DFT results

Task: estimate the PBEsol result for kesterite Cu2ZnSiS4 in I-4.
Answer: unit cell volume 281.4 Å³ and number of atoms in the cell 16